First-principles data

W2MoTe4Se2 (P3m1, #156) by r2SCAN with spin–orbit coupling (remark: The undoped crystal's own electrons and holes change the coefficient by 10 μV/K or more up to 10¹⁸ per cm³ at 300 K, up to 10¹⁹ at 600 K and up to 10²⁰ at 900 K, and the second set's often at heavier doping and lower temperature too. Those values, of which some even have their sign reversed, hang on the gap, and on giving electrons and holes the same relaxation time. r2SCAN usually makes a gap too narrow. HSE06 gives these bands a gap of 0.38 eV) → undoped Seebeck coefficient (a, 300 K) -87 μV/K, undoped Seebeck coefficient (a, 600 K) -90 μV/K, undoped Seebeck coefficient (a, 900 K) -98 μV/K